Formula & Symmetry & Functional & Result \\
\hline
C8H7BrClNO & P21/c & r²SCAN+rVV10 & chlorine electric field gradient (Vzz) 35.1 ×10²¹ V/m²; asymmetry parameter of the electric field gradient at Cl 0.12; magnitude of CQ(Cl) 69.4 MHz; highest NQR transition frequency for Cl 34.8 MHz \\
monoclinic Ba2InRh2 & C2/c & r2SCAN & barium electric field gradient (Vzz) -11.5 ×10²¹ V/m²; asymmetry parameter of the electric field gradient at Ba 0.96; magnitude of CQ(Ba) 65.8 MHz; highest NQR transition frequency for Ba 37.6 MHz; rhodium electric field gradient (Vzz) -4.14 ×10²¹ V/m²; asymmetry parameter of the electric field gradient at Rh 0.50 \\